Formula  Symmetry  Theory  Theoretical density [g/cm³]  E_hull (compound itself excluded from the hull) [meV/atom]  Crystal binding energy relative to isolated atoms [eV per atom]  experiment
orthorhombic BaI2OSr  Ima2  r²SCAN  4.77  20  4.28  -
monoclinic AsCdHgI2  P2_1/c  r²SCAN+rVV10  6.86  63  1.97  -
tetragonal lithium gallate (LiGaO2)  I-42d  r²SCAN  4.21  17  4.72  LiGaO2 (orthorhombic, Pna21): density 4.175 g/cm³
rhombohedral AuBO3  R-3  r²SCAN+rVV10  6.14  146  4.96  -